Simulation summary

r²SCAN+SOC predicts that HfNbTi₂C₄ (space group Cmmm) has a density of states within about 0.2 eV of the Fermi level of 0.227 states/eV per atom.
DFT-r2SCAN gives FeNi₄Zn₃ (space group P4/mmm) (under biaxial strain of +1% in the (001) plane) a density of states within about 0.2 eV of the Fermi level of 0.493 states/eV per atom, a spin polarisation near the Fermi level of -40.62 % and a largest spin moment on one atom of 3.058 μB.
HISS gives VSb₂ (space group I4/mcm) (under biaxial strain of -3% in the (110) plane) a density of states within about 0.2 eV of the Fermi level of 0.350 states/eV per atom, an energy relative to the unstrained cell of 33.54 meV/atom and a mean in-plane stress, positive in tension of -9.874 GPa.
WC predicts that LaNiBN (space group P4/nmm) has a density of states within about 0.2 eV of the Fermi level of 0.424 states/eV per atom.
DFT (LDA) predicts that ZrVS₂Se₂ (space group P3̄m1) (under biaxial strain of +2% in the (0001) plane) (remark: doubtful: the average over energy may be far from the value at the Fermi level itself, and can even change the other way) has a density of states within about 0.2 eV of the Fermi level of 0.392 states/eV per atom.
DFT-PBEsol predicts that Fe₆Ga₂N (space group P4/mmm) (under biaxial strain of +1.6% in the (001) plane) has a density of states within about 0.2 eV of the Fermi level of 0.804 states/eV per atom, a spin polarisation near the Fermi level of -38.46 %, a largest spin moment on one atom of 2.202 μB, an energy relative to the unstrained cell of 3.987 meV/atom and a mean in-plane stress, positive in tension of 3.220 GPa.
MS-B86bl gives MgTaSb (space group P4/nmm) a density of states within about 0.2 eV of the Fermi level of 0.729 states/eV per atom.
HSE12s gives TiNi₂Al₅ (space group I4/mmm) a density of states within about 0.2 eV of the Fermi level of 0.225 states/eV per atom.
DFT-PBEsol gives the (110) surface of AuAgCu2 (space group Pmmm) (8.8 Å film) (remark: doubtful) a density of states within about 0.2 eV of the Fermi level of 0.405 states/eV per atom.
DFT (LDA) gives Ni2AgCu5 (space group Pmm2) (-3% uniaxial strain along [100], other dimensions held) a density of states within about 0.2 eV of the Fermi level of 0.486 states/eV per atom.
DFT-r2SCAN predicts that CdCr2VO6 (space group R3) (remark: doubtful: the run may have ended in a false, metastable or unconverged electronic or spin state) has a density of states within about 0.2 eV of the Fermi level of 0.427 states/eV per atom and a spin polarisation near the Fermi level of 100 %.
DFT-PBEsol gives Hf₄CdC₂As (space group P6̄m2) a density of states within about 0.2 eV of the Fermi level of 0.552 states/eV per atom.
DFT-r2SCAN gives Co2Pt2Cu3 (space group R3m) a density of states within about 0.2 eV of the Fermi level of 0.621 states/eV per atom, a spin polarisation near the Fermi level of -49.24 % and a largest spin moment on one atom of 2.011 μB.
PBEsol+SOC gives CoPt3Ni4 (space group P4/mmm) a density of states within about 0.2 eV of the Fermi level of 1.475 states/eV per atom, a largest spin moment on one atom of 1.800 μB and a largest orbital moment on one atom, in size of 0.078 μB.
TASK gives Zn₃Sn₂Te₅ (space group C2/m) a density of states within about 0.2 eV of the Fermi level of 0.189 states/eV per atom.
DFT-HSE06 predicts that TaPt3Zn2 (space group P4/mmm) has a density of states within about 0.2 eV of the Fermi level of 0.287 states/eV per atom, a shear modulus (Hill average) of 92.16 GPa, a Young's modulus (Hill average) of 239.9 GPa, an elastic constant C11 of 393.4 GPa, an elastic constant C12 of 86.79 GPa and an elastic constant C13 of 149.9 GPa.
DFT-HSE06 predicts that Ag₅Al (space group P4/mmm) (+1.5% strain applied along the [100] axis) has a density of states within about 0.2 eV of the Fermi level of 0.244 states/eV per atom, an energy relative to the unstrained cell of 1.399 meV/atom and a uniaxial stress, positive in tension of 1.703 GPa.
DFT-r2SCAN gives Nb3Ir2 (space group P4/mmm) (on the lattice of V3Ir2) (remark: doubtful) a density of states within about 0.2 eV of the Fermi level of 0.728 states/eV per atom.
rVV10 gives hexagonal GaTe (space group P63/mmc) (-2.4% uniaxial strain along [1-100]) a density of states within about 0.2 eV of the Fermi level of 0.024 states/eV per atom, an energy relative to the unstrained cell of 3.421 meV/atom and a uniaxial stress, positive in tension of -1.468 GPa.
HISS gives Cu₇Al₃ (space group C2/m) a density of states within about 0.2 eV of the Fermi level of 0.198 states/eV per atom.
optB88-vdW predicts that β-MgAgSb (space group P4/nmm) (under biaxial strain of +2.25% in the (100) plane) has a density of states within about 0.2 eV of the Fermi level of 0.161 states/eV per atom, an energy relative to the unstrained cell of 5.907 meV/atom and a mean in-plane stress, positive in tension of 1.933 GPa.
DFT-HSE06 predicts that a (101) slab of ZrVAg (space group P4/nmm) (thickness t = 11.8 Å) has a density of states within about 0.2 eV of the Fermi level of 0.691 states/eV per atom.
DFT (LDA) predicts that Ti3Ir2NiZnAl2 (space group Amm2) has a density of states within about 0.2 eV of the Fermi level of 0.595 states/eV per atom.
DFT (LDA) gives Cu₂HgSnSTe₃ (space group Cm) (+3% [010] uniaxial strain, lateral dimensions fixed) a density of states within about 0.2 eV of the Fermi level of 0.067 states/eV per atom.